Calculated properties

r2SCAN+rVV10 predicts that Sr3SbAs2 (space group P-62m) has a per-atom electron population of the occupied Sb(5s) states of 1.7, an occupied Sb 5s band center relative to the valence band maximum of -8.72 eV, a per-atom electron population of the occupied Sb(5p) states of 4.4, an occupied Sb 5p band center relative to the valence band maximum of -1.78 eV, a per-atom electron population of the occupied As(4s) states of 1.8 and an occupied As 4s band center relative to the valence band maximum of -10.12 eV. r2SCAN+rVV10 predicts that PtTeICl (space group P21/m) has a shortest Pt–Te bond length of 2.61 angstrom, a shortest Pt–I bond length of 2.77 angstrom and a shortest Te–Cl bond length of 2.92 angstrom. band alignment in G0W0 (on r2SCAN's bands) predicts that a (101)-oriented surface of RbBaPS4 (space group Pnma) has a surface G₀W₀ ionization energy (IE) of the lowest-energy facet of 6.18 eV and a surface electron affinity χ at the G_0W_0 level of 1.94 eV. r2SCAN predicts that Sc2PtAlS (space group P4/nmm) has an electronic density of states at the Fermi level N(E_F) of 0.54 per eV per atom. r2SCAN+rVV10 with HSE06 band edges predicts that a Mg atom occupying an Al lattice site in AgAlTeSe (space group I212121) (in the growth regime where the defect forms most readily) has a formation energy in the 0 charge state with the Fermi level at the valence band maximum of 1.59 eV and a formation energy in the -1 charge state with the Fermi level at the valence band maximum of 1.69 eV. r2SCAN predicts that TiNbMo (space group I4mm) has a width of the hyperbolic region of 0.00 eV and a ⟨ε_2^inter⟩ (800–2500 nm) of 47. r2SCAN gives CsBeF3 (space group Pnma) a zz component of the Cs electric-field-gradient tensor in its principal axis system of 8.32 ×10²¹ V/m², an asymmetry parameter η of the Cs EFG tensor of 0.50, a modulus of the cesium nuclear quadrupole coupling e²Qq/h of 0.690 MHz, a highest NQR transition frequency for Cs of 0.144 MHz, a zz component of the Be electric-field-gradient tensor in its principal axis system of -0.36 ×10²¹ V/m² and an asymmetry parameter η of the Be EFG tensor of 0.65. r2SCAN+U gives Tl3WF6 (space group C2/m) a volume per atom of 19.2 Å³ per atom.